Calculations on GaAu$_{6}$Ca$_{2}$ [P$\bar{3}$m1, trigonal] with r2SCAN meta-GGA yield a 3d-projected local density of states at the Fermi level per eV per calcium atom of 0.37, a 5d-projected local density of states at the Fermi level per eV per gold atom of 0.096, a 4s-projected local density of states at the Fermi level per eV per gallium atom of 0.099 and a 4p-projected local density of states at the Fermi level per eV per gallium atom of 0.38.
With r²SCAN+rVV10, we obtain for AlAg$_{2}$TeSe$_{4}$ [P1, triclinic] a 4d-projected local density of states at the Fermi level per eV per silver atom of 0.17, a 3p-projected local density of states at the Fermi level per eV per aluminum atom of 0.044, a 5s-projected local density of states at the Fermi level per eV per tellurium atom of 0.018, a 5p-projected local density of states at the Fermi level per eV per tellurium atom of 0.86 and a 4p-projected local density of states at the Fermi level per eV per selenium atom of 0.38.
Calculations on Pd$_{4}$La$_{11}$Ge$_{6}$ [C2/m, monoclinic] with r2SCAN meta-GGA yield a 5d-projected local density of states at the Fermi level per eV per lanthanum atom of 0.73, a 4f-projected local density of states at the Fermi level per eV per lanthanum atom of 0.058, a 4d-projected local density of states at the Fermi level per eV per palladium atom of 0.10, a 4s-projected local density of states at the Fermi level per eV per germanium atom of 0.007 and a 4p-projected local density of states at the Fermi level per eV per germanium atom of 0.17.
With r2SCAN meta-GGA, we obtain for Cr$_{3}$Ta$_{3}$C [Fd$\bar{3}$m, cubic] a 5d-projected local density of states at the Fermi level per eV per tantalum atom of 0.10, a 3d-projected local density of states at the Fermi level per eV per chromium atom of 0.18 and a 2p-projected local density of states at the Fermi level per eV per carbon atom of 0.019.
Calculations on ordered ScHf$_{1.5}$Zr$_{0.5}$ [C2/c, monoclinic] with r2SCAN meta-GGA yield a 3d-projected local density of states at the Fermi level per eV per scandium atom of 1.00, a 5d-projected local density of states at the Fermi level per eV per hafnium atom of 0.99 and a 4d-projected local density of states at the Fermi level per eV per zirconium atom of 0.98.
Calculations on Sc$_{6}$GeTe$_{5}$ [C2/m, monoclinic] with r2SCAN meta-GGA yield a 3d-projected local density of states at the Fermi level per eV per scandium atom of 1.15, a 4s-projected local density of states at the Fermi level per eV per germanium atom of 0.003, a 4p-projected local density of states at the Fermi level per eV per germanium atom of 0.037, a 5s-projected local density of states at the Fermi level per eV per tellurium atom of 0.004 and a 5p-projected local density of states at the Fermi level per eV per tellurium atom of 0.058.
Calculations on GaZn$_{8}$Mg$_{3}$ [R3m, rhombohedral] with r2SCAN meta-GGA yield a 3d-projected local density of states at the Fermi level per eV per zinc atom of 0.008, a 4s-projected local density of states at the Fermi level per eV per gallium atom of 0.12 and a 4p-projected local density of states at the Fermi level per eV per gallium atom of 0.29.
With r2SCAN meta-GGA, we obtain for Sn$_{2}$In$_{4}$Sr$_{3}$ [C2/m, monoclinic] a 4d-projected local density of states at the Fermi level per eV per strontium atom of 0.20, a 5s-projected local density of states at the Fermi level per eV per indium atom of 0.054, a 5p-projected local density of states at the Fermi level per eV per indium atom of 0.16, a 5s-projected local density of states at the Fermi level per eV per tin atom of 0.043 and a 5p-projected local density of states at the Fermi level per eV per tin atom of 0.11.
With r2SCAN meta-GGA, we obtain for InNi$_{6}$Ca$_{12}$ [Im$\bar{3}$, cubic] a 3d-projected local density of states at the Fermi level per eV per calcium atom of 0.30, a 3d-projected local density of states at the Fermi level per eV per nickel atom of 0.28, a 5s-projected local density of states at the Fermi level per eV per indium atom of 0.013 and a 5p-projected local density of states at the Fermi level per eV per indium atom of 1.01.
With r2SCAN meta-GGA, we obtain for Ni8In2P [P4/mmm] a 3d-projected local density of states at the Fermi level per eV per nickel atom of 0.62, a 5s-projected local density of states at the Fermi level per eV per indium atom of 0.081, a 5p-projected local density of states at the Fermi level per eV per indium atom of 0.088 and a 3p-projected local density of states at the Fermi level per eV per phosphorus atom of 0.14.
Calculations on CoNi2Pt8 [C2/m] with r2SCAN meta-GGA yield a 3d-projected local density of states at the Fermi level per eV per cobalt atom of 0.80, a 3d-projected local density of states at the Fermi level per eV per nickel atom of 1.11 and a 5d-projected local density of states at the Fermi level per eV per platinum atom of 0.80.
Calculations on Hf3Fe4Al [P4/mmm] with r2SCAN meta-GGA yield a 5d-projected local density of states at the Fermi level per eV per hafnium atom of 0.23, a 3d-projected local density of states at the Fermi level per eV per iron atom of 0.27 and a 3p-projected local density of states at the Fermi level per eV per aluminum atom of 0.21.